Calculated properties

Formula & Space group & Case & Method & Remark & Result \\
\hline
hexagonal Hf$_3$Ti$_3$GaSb$_2$ & P$\bar{6}$2m, hexagonal & - & r²SCAN & metallic, and in good metals electrons carry most of the heat & ratio of bulk to shear moduli (K/G) 1.83; longitudinal speed of sound 4.86 km/s; transverse wave speed c$_T$ 2.73 km/s; Debye sound velocity v$_D$ 3.04 km/s; Debye temperature (Θ$_D$) 336 K; lower limit of lattice thermal conductivity 0.79 W/m-K \\
VWCo6 & P-6m2 & - & r²SCAN & - & formation enthalpy 0.03 eV/atom \\
RuSe$_2$(100) [Pa$\bar{3}$]/BaZrO$_3$(100) [Pm$\bar{3}$m] & - & - & r2SCAN+rVV10 with HSE06 band edges & - & valence band offset (RuSe$_2$ relative to BaZrO$_3$) 0.27 eV; conduction band offset (RuSe$_2$ relative to BaZrO$_3$) -3.18 eV \\
orthorhombic Y$_3$Ir$_3$Ga & Cmcm, orthorhombic & - & r²SCAN & - & R at λ = 450 nm 44 %; R at λ = 550 nm 49 %; R at λ = 633 nm 56 %; R at λ = 650 nm 57 % \\
AgCoPtO4 & Imma & - & r2SCAN+U & - & O 2p PDOS per atom integrated over occupied states 4.9; occupied O 2p band centre relative to the VBM -4.51 eV \\
orthorhombic Ag$_5$ZnGa$_2$ & Pbam, orthorhombic & - & r²SCAN & - & average Bader volume of Ag 17.5 Å^3; average Bader volume of Zn 13.7 Å^3; average Bader volume of Ga 15.6 Å^3 \\
trigonal ScIn$_2$N$_3$ & P$\bar{3}$m1, trigonal & (0001) plane strained biaxially by -1.5% & r²SCAN & - & E$_{strain}$ 8.280 meV atom⁻¹; mean in-plane stress σ$_∥$ (positive = tensile) -7.000 GPa \\
orthorhombic ScZr$_2$Se & Cmcm, orthorhombic & - & r²SCAN & - & average volume per atom 21.1 Å^3/atom \\
orthorhombic ordered CsSnCl$_{2.5}$I$_{0.5}$ & Amm2, orthorhombic & - & PBEsol & - & lowest Γ-point phonon frequency excluding acoustic modes (imaginary reported as negative) 10.89 cm^-1 \\
cubic dicalcium germanide & Fm$\bar{3}$m, cubic & biaxially strained by +1.5% in the (001) plane, cell otherwise fixed & r²SCAN & - & E$_{strain}$ 3.900 meV atom⁻¹; mean in-plane stress σ$_∥$ (positive = tensile) 1.441 GPa \\
monoclinic SnTaS$_4$ & C2/m, monoclinic & - & r2SCAN+rVV10 & - & net magnetization 0.00 μ_B/atom \\
triclinic C$_{18}$H$_{30}$N$_{12}$NiO$_8$S$_6$ & P$\bar{1}$, triclinic & - & r2SCAN+rVV10 & - & energy offset between the first and second valence bands 0.01 eV \\